| Formula | Space group | Method | Result |
|---|---|---|---|
| SnTlEuNa | F-43m | r2SCAN meta-GGA | energy above the ground-state hull 24 meV atom⁻¹; cohesive energy 2.61 eV per atom; electronic DOS g(EF) 0.12 per eV per atom; γ_bare 1.12 mJ/(mol K²); density ρ 7.23 g cm⁻³; formation energy E_f calculated with spin–orbit coupling (SOC) -0.476 eV per atom |
| Rh6SrSbAs3 | P-6m2 | r2SCAN meta-GGA | energy above the ground-state hull 32 meV atom⁻¹; cohesive energy 4.79 eV per atom; electronic DOS g(EF) 0.52 per eV per atom; γ_bare 13.5 mJ/(mol K²); density ρ 9.59 g cm⁻³; formation energy E_f calculated with spin–orbit coupling (SOC) -0.642 eV per atom |
| Pa2H5 | Ibam | r2SCAN meta-GGA | energy above the ground-state hull 26 meV atom⁻¹; cohesive energy 3.86 eV per atom; electronic DOS g(EF) 0.49 per eV per atom; γ_bare 8.05 mJ/(mol K²); density ρ 11.25 g cm⁻³; formation energy E_f calculated with spin–orbit coupling (SOC) -0.384 eV per atom |
| Sr2Au6GeSi | Pmmn | r2SCAN meta-GGA | energy above the ground-state hull 33 meV atom⁻¹; cohesive energy 3.81 eV per atom; electronic DOS g(EF) 0.39 per eV per atom; γ_bare 9.2 mJ/(mol K²); density ρ 10.77 g cm⁻³; formation energy E_f calculated with spin–orbit coupling (SOC) -0.551 eV per atom |
| Hf4Ir3Cu | Pmm2 | r2SCAN meta-GGA | energy above the ground-state hull 33 meV atom⁻¹; cohesive energy 7.16 eV per atom; electronic DOS g(EF) 0.54 per eV per atom; γ_bare 10.08 mJ/(mol K²); density ρ 15.9 g cm⁻³; formation energy E_f calculated with spin–orbit coupling (SOC) -0.828 eV per atom |
| Ca3Ni2Ga4 | C2/m | r2SCAN meta-GGA | energy above the ground-state hull 49 meV atom⁻¹; cohesive energy 3.47 eV per atom; electronic DOS g(EF) 0.48 per eV per atom; γ_bare 10.17 mJ/(mol K²); density ρ 4.70 g cm⁻³ |
| Th4BTe2Se | P2/m | r2SCAN+rVV10 | energy above the ground-state hull 0.0 meV atom⁻¹; cohesive energy 6.14 eV per atom; electronic DOS g(EF) 0.61 per eV per atom; γ_bare 11.60 mJ/(mol K²); density ρ 9.48 g cm⁻³; formation energy E_f calculated with spin–orbit coupling (SOC) -1.203 eV per atom |
| PdFe3Hf4 | Pmmm | r2SCAN meta-GGA | energy above the ground-state hull 88 meV atom⁻¹; cohesive energy 5.69 eV per atom; electronic DOS g(EF) 0.54 per eV per atom; γ_bare 10.08 mJ/(mol K²); density ρ 12.53 g cm⁻³; formation energy E_f calculated with spin–orbit coupling (SOC) -0.260 eV per atom |
| Zr4Ti2Zn3C3 | C2/c | r2SCAN meta-GGA | energy above the ground-state hull 76 meV atom⁻¹; cohesive energy 5.58 eV per atom; electronic DOS g(EF) 0.54 per eV per atom; γ_bare 15.4 mJ/(mol K²); density ρ 6.14 g cm⁻³ |
| Ga2Pt3NiY2 | P3m1 | r2SCAN meta-GGA | energy above the ground-state hull 51 meV atom⁻¹; cohesive energy 5.44 eV per atom; electronic DOS g(EF) 0.49 per eV per atom; γ_bare 9.28 mJ/(mol K²); density ρ 11.01 g cm⁻³; formation energy E_f calculated with spin–orbit coupling (SOC) -0.966 eV per atom |
| Ga9Mn2Ba | P6/mmm | r2SCAN meta-GGA | energy above the ground-state hull 86 meV atom⁻¹; cohesive energy 3.06 eV per atom; electronic DOS g(EF) 0.42 per eV per atom; γ_bare 11.9 mJ/(mol K²); density ρ 6.44 g cm⁻³ |
| Ir6NiFe5 | Cmmm | r2SCAN meta-GGA | energy above the ground-state hull 22 meV atom⁻¹; cohesive energy 6.04 eV per atom; electronic DOS g(EF) 0.27 per eV per atom; γ_bare 7.7 mJ/(mol K²); density ρ 15.61 g cm⁻³; formation energy E_f calculated with spin–orbit coupling (SOC) -0.142 eV per atom |
| SnIn3Se4 | I4/mmm | r2SCAN+rVV10 | energy above the ground-state hull 98 meV atom⁻¹; cohesive energy 3.29 eV per atom; electronic DOS g(EF) 0.42 per eV per atom; γ_bare 7.84 mJ/(mol K²); density ρ 6.39 g cm⁻³; formation energy E_f calculated with spin–orbit coupling (SOC) -0.507 eV per atom |
| MgSc4Se5 | I4/m | r2SCAN meta-GGA | energy above the ground-state hull 64 meV atom⁻¹; cohesive energy 4.75 eV per atom; electronic DOS g(EF) 0.54 per eV per atom; γ_bare 12.8 mJ/(mol K²); density ρ 4.88 g cm⁻³ |
| Pd3HfSc | C2/m | r2SCAN meta-GGA | energy above the ground-state hull 74 meV atom⁻¹; cohesive energy 5.32 eV per atom; electronic DOS g(EF) 0.44 per eV per atom; γ_bare 5.20 mJ/(mol K²); density ρ 10.49 g cm⁻³; formation energy E_f calculated with spin–orbit coupling (SOC) -0.784 eV per atom |
| Sc3Ag | Immm | r2SCAN meta-GGA | energy above the ground-state hull 49 meV atom⁻¹; cohesive energy 3.84 eV per atom; electronic DOS g(EF) 1.08 per eV per atom; γ_bare 10.16 mJ/(mol K²); density ρ 4.53 g cm⁻³ |
| Tm5Ge3C | P6_3/mcm | r2SCAN meta-GGA | energy above the ground-state hull 1 meV atom⁻¹; electronic DOS g(EF) 0.66 per eV per atom; γ_bare 14.04 mJ/(mol K²); density ρ 9.37 g cm⁻³ |
| CeLiSi2 | Pnma | r2SCAN meta-GGA | energy above the ground-state hull 0.0 meV atom⁻¹; cohesive energy 4.35 eV per atom; electronic DOS g(EF) 0.41 per eV per atom; γ_bare 3.92 mJ/(mol K²); density ρ 4.21 g cm⁻³ |
| CuNiTiSc | F-43m | r2SCAN meta-GGA | energy above the ground-state hull 104 meV atom⁻¹; cohesive energy 4.55 eV per atom; electronic DOS g(EF) 0.91 per eV per atom; γ_bare 8.56 mJ/(mol K²); density ρ 5.96 g cm⁻³ |
| Al4CoGdSi2 | P4/mmm | r2SCAN meta-GGA | energy above the ground-state hull 14 meV atom⁻¹; cohesive energy 4.48 eV per atom; electronic DOS g(EF) 0.21 per eV per atom; γ_bare 3.92 mJ/(mol K²); density ρ 4.72 g cm⁻³ |
| V2CrTe6 | C2/m | r2SCAN+rVV10 | energy above the ground-state hull 79 meV atom⁻¹; cohesive energy 3.59 eV per atom; electronic DOS g(EF) 0.41 per eV per atom; γ_bare 8.73 mJ/(mol K²); density ρ 6.41 g cm⁻³; formation energy E_f calculated with spin–orbit coupling (SOC) -0.413 eV per atom |
| Rh4RaO8 | R-3m | r2SCAN meta-GGA | energy above the ground-state hull 57 meV atom⁻¹; cohesive energy 4.80 eV per atom; electronic DOS g(EF) 0.49 per eV per atom; γ_bare 15.1 mJ/(mol K²); density ρ 6.20 g cm⁻³; formation energy E_f calculated with spin–orbit coupling (SOC) -1.264 eV per atom |
| Ag5Zn | P4/mmm | r2SCAN meta-GGA | energy above the ground-state hull 7 meV atom⁻¹; cohesive energy 2.65 eV per atom; electronic DOS g(EF) 0.25 per eV per atom; γ_bare 3.60 mJ/(mol K²); density ρ 10.02 g cm⁻³ |
| YRhBi | F-43m | r2SCAN meta-GGA | energy above the ground-state hull 9 meV atom⁻¹; cohesive energy 4.79 eV per atom; electronic DOS g(EF) 0.95 per eV per atom; γ_bare 6.69 mJ/(mol K²); density ρ 9.13 g cm⁻³; formation energy E_f calculated with spin–orbit coupling (SOC) -0.807 eV per atom |
| Mo5Nb2Ti5 | C2/m | r2SCAN meta-GGA | energy above the ground-state hull 10 meV atom⁻¹; cohesive energy 5.47 eV per atom; electronic DOS g(EF) 0.96 per eV per atom; γ_bare 27.1 mJ/(mol K²); density ρ 7.69 g cm⁻³ |
| Ca2Mg5Zn2Al | P4/mbm | r2SCAN meta-GGA | energy above the ground-state hull 84 meV atom⁻¹; cohesive energy 2.02 eV per atom; electronic DOS g(EF) 0.47 per eV per atom; γ_bare 11.1 mJ/(mol K²); density ρ 2.59 g cm⁻³ |
| Ti2MoSb | P4/mmm | r2SCAN meta-GGA | energy above the ground-state hull 62 meV atom⁻¹; cohesive energy 4.75 eV per atom; electronic DOS g(EF) 0.66 per eV per atom; γ_bare 6.24 mJ/(mol K²); density ρ 7.54 g cm⁻³; formation energy E_f calculated with spin–orbit coupling (SOC) -0.362 eV per atom |
| AgCu5Pd4 | P4/mmm | r2SCAN meta-GGA | energy above the ground-state hull 20 meV atom⁻¹; cohesive energy 3.97 eV per atom; electronic DOS g(EF) 0.26 per eV per atom; γ_bare 6.2 mJ/(mol K²); density ρ 10.52 g cm⁻³ |
| Al2Pd8Se | P4/mmm | r2SCAN meta-GGA | energy above the ground-state hull 11 meV atom⁻¹; cohesive energy 4.41 eV per atom; electronic DOS g(EF) 0.27 per eV per atom; γ_bare 6.9 mJ/(mol K²); density ρ 9.76 g cm⁻³ |
| GaY4CSb | Cmcm | r2SCAN meta-GGA | energy above the ground-state hull 28 meV atom⁻¹; cohesive energy 5.02 eV per atom; electronic DOS g(EF) 0.12 per eV per atom; γ_bare 1.96 mJ/(mol K²); density ρ 5.28 g cm⁻³; formation energy E_f calculated with spin–orbit coupling (SOC) -0.809 eV per atom |
| Pt8Fe2Ta | C2/m | r2SCAN meta-GGA | energy above the ground-state hull 47 meV atom⁻¹; cohesive energy 6.14 eV per atom; electronic DOS g(EF) 0.65 per eV per atom; γ_bare 16.7 mJ/(mol K²); density ρ 18.61 g cm⁻³; formation energy E_f calculated with spin–orbit coupling (SOC) -0.420 eV per atom |
| Y4SeS3 | P6_3/mmc | r2SCAN meta-GGA | energy above the ground-state hull 0.0 meV atom⁻¹; cohesive energy 5.69 eV per atom; electronic DOS g(EF) 0.36 per eV per atom; γ_bare 6.80 mJ/(mol K²); density ρ 5.04 g cm⁻³ |